DFT results

## YNbPd2Sn2 [I-42d]
DFT-r2SCAN results
total magnetic moment: 0.00 μB per formula unit

## M-TaGdO4
DFT-r2SCAN results
net moment per formula unit: 0.00 μB

## Ga2ZnIr2RuGe2 [Pnn2]
DFT-r2SCAN results
net moment: 0.00 μB per formula unit

## Al3SrB [P4mm]
DFT-r2SCAN results
total magnetic moment: 0.00 μB/formula unit

## GaFeMoC [P-3m1]
DFT-PBEsol results
remark: other calculations of this phase find no net moment
total magnetic moment per formula unit: 1.18 μB

## NbMoO10P2 [P4]
DFT-r2SCAN results
remark: the magnetic order is undecided
magnetic moment: 1.00 μB/formula unit

## MoRh3Co2 [P-6m2]
LAK results
remark: another spin order may be lower
magnetic moment: 4.94 μB per formula unit

## Pt2IrHf [R-3m]
DFT-r2SCAN results
magnetic moment per formula unit: 0.00 μB

## 2H-TaSe2 [P6_3/mmc]
vdW-DF3-opt2 results
net moment: 0.00 μB per formula unit

## MnAgF3 [R3m]
r2SCAN+U results
net magnetic moment: 0.00 μB per formula unit

## Pd2CoSi [Pnma]
DFT-r2SCAN results
net magnetic moment: 0.00 μB per formula unit

## Zn2RhLa [Cmcm]
DFT-r2SCAN results
total spin moment per formula unit: 0.00 μB

## RuFeTaSc [P4mm]
DFT-r2SCAN results
net magnetic moment per formula unit: 0.00 μB

## CrTe2I [C2/m]
DFT (LDA) results
remark: other calculations of this phase find no net moment
net magnetic moment: 3.0 μB/formula unit

## Mn2RaN2 [I-4m2]
DFT-r2SCAN results
magnetic moment: 0.00 μB per formula unit

## Co7Si [Im-3m]
DFT-r2SCAN results
net magnetic moment per formula unit: 12.84 μB

## tetragonal CuMnAs [P4/nmm]
DFT-PBE results
net moment: 0.00 μB/formula unit

## InZr2Sc [I4/mmm]
r2SCAN+rVV10 results
net magnetic moment: 0.00 μB per formula unit

## TiGe2N4 [P63/mmc]
DFT-r2SCAN results
magnetic moment: 0.00 μB/formula unit

## PbMnTc2O6 [P42mc]
r2SCAN+U results
total magnetic moment: 0.00 μB/formula unit

## CrZrHfN3 [I4mm]
DFT-r2SCAN results
remark: another spin order may be lower
net magnetic moment: 2.80 μB per formula unit

## L12 NiPt3 [Pm-3m]
DFT-r2SCAN results
remark: not the ground state; doubtful
magnetic moment per formula unit: 1.76 μB

## Ni2MnF6 [P312]
DFT-PBE results
total magnetic moment per formula unit: 5.00 μB

## Mn2LaP2 [I4/mmm]
revTPSS results
remark: the magnetic order is undecided
magnetic moment: 3.47 μB per formula unit

## Sn2LaSrSiP3S12 [P1]
DFT-r2SCAN results
net magnetic moment: 0.00 μB per formula unit

## Fe5O10B2 [P1]
r2SCAN+U results
net moment per formula unit: 4.00 μB

## Al3BC2 [P-3m1]
DFT-HSE06 results
total magnetic moment: 0.00 μB per formula unit

## Mn3Pt [Pm-3m]
MGGAC results
total magnetic moment per formula unit: 10.27 μB

## NiMg4O5 [C2/m]
vdW-DF2 results
net magnetic moment per formula unit: 2.0 μB

## RhTe3 [Pnnm]
DFT-PBEsol results
net magnetic moment: 0.00 μB per formula unit

## V6RhPd [Pm-3]
DFT-r2SCAN results
net moment per formula unit: 0.00 μB

## Mn2YB6 [Immm]
DFT-r2SCAN results
total spin moment: 0.00 μB/formula unit